Computed values

Within r²SCAN+rVV10, tetragonal Y2Bi2Ni2ThO4 [I4/mmm] (remark: the magnetic order is undecided) is found to have a magnetic moment of 1.55 μB/formula unit.
monoclinic Na2Pa2USe6 [C2/m] was studied in r²SCAN+rVV10, where its total magnetic moment equals 0.00 μB/formula unit.
monoclinic ScGaO3 [C2/m] was studied in r2SCAN meta-GGA, where its magnetic moment equals 0.00 μB per formula unit.
tetragonal BeGa2GeN4 [I-4] was studied in r²SCAN+rVV10, where its magnetic moment equals 0.00 μB per formula unit.
Within HISS, orthorhombic CuCo3Ni2 [Amm2] (remark: another spin order may be lower) is found to have a magnetic moment per formula unit of 7.74 μB.
triclinic Ta7Nb8TlC16 [P-1] was studied in r2SCAN meta-GGA, where its total magnetic moment per formula unit equals 0.00 μB.
Within r2SCAN meta-GGA, MgTi4C2N3 [Immm] is found to have a total magnetic moment of 0.00 μB per formula unit.
Within DFT (PBE), monoclinic Fe3CoNi4 [Pm] (remark: another spin order may be lower) is found to have a net magnetic moment of 11.78 μB per formula unit.
Within r2SCAN meta-GGA, hexagonal Hf2ZrB4P [P-6m2] is found to have a net magnetic moment per f.u. of 0.00 Bohr magnetons.
Within r2SCAN meta-GGA, monoclinic La2ZrO5 [C2/c] is found to have a total magnetic moment per formula unit of 0.00 μB.
hexagonal Na2Li2Mg2Sn6B9N9Se16 [P-6m2] was studied in HSEsol, where its net magnetic moment per f.u. equals 0.00 Bohr magnetons.
Within r2SCAN meta-GGA, orthorhombic Ca2LaMn2O7 [Cmcm] is found to have a net moment of 0.00 μB/formula unit.
Within r2SCAN meta-GGA, tetragonal chromium(II) hydride [I4/mmm] is found to have a total magnetic moment of 0.00 μB/formula unit.
Within PBEsol+SOC, monoclinic Li4Co7O16 [P21] (remark: another spin order may be lower) is found to have a magnetic moment of 10.98 μB per formula unit.
trigonal BaSr4O5 [P-3m1] was studied in r2SCAN meta-GGA, where its net magnetic moment equals 0.00 μB/formula unit.
Within DFT (PBEsol), hexagonal K2Ni12As7 [P-6] is found to have a net moment of 0.00 μB/formula unit.